DFT results

According to PET-OMat-S (machine-learned potential), TaTiMoAl8Ni in P3m1, #156 has a unit cell volume of 181.7 Å³ and a number of atoms in the cell of 12.

At the DFT (r2SCAN) level, WTiO4 in Pmc21, #26 shows a unit cell volume of 196.4 Å³ and a number of atoms in the cell of 12.

According to hybrid DFT (HSE06), Zr2CrTi2Mn in Cmcm (remark: doubtful: it relaxed to a cell whose proportions differ from the given one's by over 8%) has a unit cell volume of 402.7 Å³ and a number of atoms in the cell of 24.

According to PET-OMAD-S (machine-learned potential), LiAlPBr in R3m has a unit cell volume (hexagonal axes) of 282.0 Å³, a number of formula units Z of 3 and a volume per atom of 23.50 Å³.